Q: What does optPBE-vdW give for monoclinic SiMnSe₄ (C2/m)?
A: The magnetization M is 0.47 μB per atom.

Q: What does r²SCAN give for tetragonal MnPd₂Cu (P4/mmm)?
A: The magnetization M is 1.14 μB per atom.

Task: estimate the r²SCAN result for tetragonal HfCuNi (I4mm).
Answer: (ρλ)_ab 12.88 10⁻¹⁶ Ω m² and ρ0λ along c 17.54 10⁻¹⁶ Ω m²

Q: What does r²SCAN give for orthorhombic Zn₂Ge₃O₈ (Cmc2₁)?
A: The K0 is 186 GPa.